Computed values

Ag2Au2Ga3 (space group C2/m) by r2SCAN -> density of states at the Fermi energy 0.24 per eV per atom
Pd8AuAs2 (space group C2/m) by r2SCAN -> density of states at the Fermi energy 0.41 per eV per atom